Computed values

Calculations on Mo3Cr (#225) (at 5 gigapascals) with DFT-r2SCAN yield a Poisson's ratio (Hill average) of 0.301, a longitudinal speed of sound in a polycrystal of 6.883 km/s, a transverse speed of sound in a polycrystal of 3.673 km/s and an elastic Debye temperature of 502.5 K.
Calculations on AlCd3Pt4 (#139) with DFT-PBEsol (remark: doubtful) yield a Poisson's ratio (Hill average) of 0.342 and a longitudinal speed of sound in a polycrystal of 4.196 km/s.
Calculations on Hf2BiKO6 (#146) with DFT-HSE06 (remark: doubtful: two programs disagree under PBEsol) yield a Poisson's ratio (Hill average) of 0.198 and a longitudinal speed of sound in a polycrystal of 4.965 km/s.
Calculations on Mn4ZrSc (#216) with DFT-r2SCAN (remark: doubtful) yield a Poisson's ratio (Hill average) of 0.214, a longitudinal speed of sound in a polycrystal of 5.295 km/s, a transverse speed of sound in a polycrystal of 3.194 km/s and an elastic Debye temperature of 404.4 K.
Calculations on Rh7Ir (#225) with DFT-HSE06 yield a Poisson's ratio (Hill average) of 0.248, a longitudinal speed of sound in a polycrystal of 6.305 km/s, a transverse speed of sound in a polycrystal of 3.651 km/s and an elastic Debye temperature of 506.1 K.
With DFT-PBEsol, we obtain for L10 CuPd (#123) a Poisson's ratio (Hill average) of 0.371.
Calculations on Hf4BP3 (Pm-3m) with AM05 yield a Poisson's ratio (Hill average) of 0.256, a longitudinal speed of sound in a polycrystal of 5.380 km/s, a transverse speed of sound in a polycrystal of 3.082 km/s and an elastic Debye temperature of 400.6 K.